Within MS-B86bl, tetragonal Cr$_{2}$N in P4$_{2}$/mnm is found to have a unit cell volume (6 atoms) of 58.45 Å³ and a volume per atom of 9.741 Å³.